Computed values

- Cl2 Rb3 in R-3m, #166: DFT-r2SCAN width of the clear window above the lowest plasmon 5.30 eV, width of the hyperbolic range of photon energy 1.24 eV, chroma C* 63, lightness L* 52, redness a* -19, yellowness b* 60
- Cs2 Ge1 I4 in I4/mmm, #139: r2SCAN+rVV10 density 4.36 g/cm³, cohesive energy 2.80 eV/atom
- Ga1 In1 S3 in Cc, #9: DFT-r2SCAN formation energy -0.80 eV/atom
- YZrNi2Ge4 in Immm: DFT-r2SCAN density 7.30 g/cm³, energy above competing phases 7 meV/atom, cohesive energy 5.02 eV/atom, states at Fermi level 0.32 per eV per atom
- NbO2Br (niobium dioxide bromide) in Ama2, #40: DFT-HSE06 calculated band gap 2.59 eV
- Hg1 Mg3 O6 Zn2 in P3m1, #156: MACE-MPA-0 (machine-learned potential) lowest optical phonon at the zone centre (negative if imaginary) 23.07 cm⁻¹
- Cd3HgTe4 in Pm, +1.5% uniaxial strain along [010]: DFT-PBE energy relative to the unstrained cell 0.864 meV/atom, uniaxial stress, positive in tension 0.541 GPa
- C2 Hf1 W1 in P-3m1, #164, in the HfTaC2 lattice: DFT-r2SCAN density of states within about 0.2 eV of the Fermi level 0.361 states/eV per atom, mean Fermi velocity 3.843 10⁵ m/s, Drude plasma energy (mean over directions) 3.587 eV, Drude plasma energy (in the basal plane) 3.704 eV, Drude plasma energy (along c) 3.339 eV, resistivity times mean free path, ρλ (mean over directions) 15.78 10⁻¹⁶ Ω m²
- Ag1 Cr1 Ge1 S4 in Pm, #6: DFT-r2SCAN holes' distance to the next band at their edge 0.18 eV, electrons' least distance to the next band, among the states near their edge 0.89 eV, holes' least distance to the next band, among the states near their edge 0.18 eV
- S2 Sr1 Y1 in R-3m, #166: DFT-r2SCAN least plasma energy over polarisations 1.38 eV, share of sunlight that a flat surface absorbs 50 %, plasmonic quality −ε1/ε2 at 633 nm 1.38, reflectance at 633 nm 60 %, transmittance of daylight through a film 10 nm thick 85 %, contrast of the reflectance between polarisations at 633 nm 12 points
- Br2O (dibromine monoxide) in I41/amd, #141: r2SCAN+rVV10 density 4.18 g/cm³, energy above competing phases 286 meV/atom, cohesive energy 1.67 eV/atom
- Pb3 Rb4 Sn1 in P-43n, #218: r2SCAN+rVV10 shear modulus 6 GPa, Young's modulus 16 GPa